First-principles data

| crystal | space group | system | functional | remark | result | observed |
|---|---|---|---|---|---|---|
| orthorhombic BaSrTa2O7 | Immm | n-type conduction | r2SCAN + SOC | - | Seebeck coefficient at 600 K (doping 1e+18 per cm³) -566 μV/K; Seebeck coefficient at 600 K (doping 1e+19 per cm³) -369 μV/K; Seebeck coefficient at 600 K (doping 1e+20 per cm³) -181 μV/K; Seebeck coefficient at 600 K (doping 1e+21 per cm³) -42 μV/K | - |
| tetragonal Na6AuBr8 | I4/mmm | - | r2SCAN+rVV10 | - | nearest neighbours (Au–Br) 2.61 Å; nearest neighbours (Na–Br) 2.90 Å | - |
| orthorhombic AgScSbS4 | Imma | - | r2SCAN meta-GGA | - | permittivity at 633 nm (ε1) 8.8; permittivity at 633 nm (ε2) 1.6 | - |
| Li2AcPuO6 | R-3 | - | r2SCAN shifted to the HSE06 gap | - | refractive index at long wavelengths 2.12; electronic permittivity 4.50; refractive index at 589 nm 2.22; birefringence at long wavelengths 0.015; birefringence at 589 nm 0.011; Abbe number 13 | - |
| Rh0.133Pb0.867Se | Fm-3m | randomly mixed alloy | r2SCAN+rVV10 | The cell didn't keep the structure that is given, since its atoms moved up to 1.2 Å from their sites, so its values are those of a distorted form | mixing energy 51.6 meV/atom; interaction parameter 0.894 eV per shared site; net spin moment 0.03 μB/atom; density 8.26 g/cm³; volume above Vegard's law 1.2 % | - |
| film of hexagonal close-packed Os (10-10) on hexagonal CdSe (10-10) | - | - | r2SCAN+rVV10 | - | shortest distance across 2.41 Å; interface dipole 0.59 eV | - |
| Ti4BiSb | I4mm | - | r2SCAN meta-GGA | - | net magnetic moment 0.30 μB per atom | - |
| Ba2InMoO6 | R-3m | - | r2SCAN+U | - | effective density of valence states at 300 K 3.5e+20 per cm³; distance to the next valence band of its spin 0.39 eV; distance to the valence top of the other spin 1.93 eV | - |
| TiO2 (101) [I41/amd]/cubic GaN (110) heterostructure | - | - | r2SCAN+rVV10 with HSE06 band edges | - | valence offset (film less substrate) -1.71 eV; conduction offset (film less substrate) -1.12 eV | the interface of GaN with TiO2: valence band offset = 0.09 eV (GaN's edge is the higher, oxidised Ti film, XPS), conduction band offset = 0.34 eV (GaN's edge is the higher, oxidised Ti film, XPS) |
| monoclinic C6H15N3O9 | P21 | - | r2SCAN + SOC | - | valence spin splitting 0.00 meV; conduction spin splitting 0.00 meV | - |
| tetragonal MgCdZn2Te4 | I-42m | Vac_Mg center | r2SCAN+rVV10 with HSE06 band edges | further charges may be stable | unpaired electrons (charge +2) 0.00; unpaired electrons (charge 0) 0.00; unpaired electrons (charge -1) 1; unpaired electrons (charge -2) 0.00 | - |
| monoclinic Sr2CaAg2Al7 | C2/m | neutral Sr_i center, 36-atom cell | v2-sregTM | - | density of states within about 0.4 eV of the Fermi level 0.391 states/eV per atom | - |